{"formula": "K3LaCe2S6", "sg": "C2/m", "xc": "r2SCAN+rVV10", "energy separation to the next valence band of the same spin [eV]": 0.00, "absolute VBM↑–VBM↓ separation [eV]": 2.09}
{"formula": "Rb2TaI2Br4", "sg": "Fmmm", "xc": "r2SCAN+rVV10", "energy separation to the next valence band of the same spin [eV]": 1.53}